{"compound": "Y2AlS", "space_group": "Cmcm", "method": "r²SCAN", "ωp [eV]": 3.12, "√⟨v_F²⟩ [×10⁵ m/s]": 4.07, "ρλ [×10⁻¹⁶ Ω m²]": 22.2, "minimum plasma energy ħω_p [eV]": 2.46, "plasma frequency along the direction where it is highest [eV]": 3.61, "product of bulk resistivity and mean free path (ρ0λ) along the optimal axis [×10⁻¹⁶ Ω m²]": 17.5}
{"compound": "3R-WS2", "space_group": "R3m", "system": "p-type carriers", "method": "HSE06 + spin-orbit coupling", "thermopower S with 1e+18 carriers/cm³ at 300 K [μV/K]": 431, "thermopower S with 1e+19 carriers/cm³ at 300 K [μV/K]": 238, "thermopower S with 1e+20 carriers/cm³ at 300 K [μV/K]": 83, "thermopower S with 1e+21 carriers/cm³ at 300 K [μV/K]": 36}
{"compound": "NbV2C", "space_group": "Cmcm", "method": "HSE06", "B0 [GPa]": 272}
{"compound": "AlGa3N4(010) (Cm) [wurtzite (11-20)] with a LaS(100) (Fm-3m) overlayer", "method": "r2SCAN+rVV10", "minimum distance across the interface d_min [Å]": 2.46, "interface dipole [eV]": -1.88}
{"compound": "La2CuAu3", "space_group": "Pmm2", "method": "r²SCAN", "ΔHf [eV atom⁻¹]": -0.75}
{"compound": "La2Ag3AuAl4", "space_group": "P-4m2", "method": "r²SCAN", "electronic DOS at the Fermi energy [per eV per atom]": 0.60}
{"compound": "Ra2SbI", "space_group": "R-3m", "method": "r2SCAN+rVV10", "radium electric field gradient (Vzz) [×10²¹ V/m²]": 10.4, "asymmetry parameter η of the Ra EFG tensor": 0.00, "antimony electric field gradient (Vzz) [×10²¹ V/m²]": 4.28, "asymmetry parameter η of the Sb EFG tensor": 0.00, "magnitude of CQ(Sb) [MHz]": 56.2, "max. NQR freq. (Sb) [MHz]": 16.9}
{"compound": "Ca3Mg2Ag7", "space_group": "R-3m", "method": "r²SCAN", "ωp [eV]": 5.23, "√⟨v_F²⟩ [×10⁵ m/s]": 7.01, "ρλ [×10⁻¹⁶ Ω m²]": 14.1, "minimum plasma energy ħω_p [eV]": 4.82, "plasma frequency along the direction where it is highest [eV]": 5.97, "product of bulk resistivity and mean free path (ρ0λ) along the optimal axis [×10⁻¹⁶ Ω m²]": 11.1}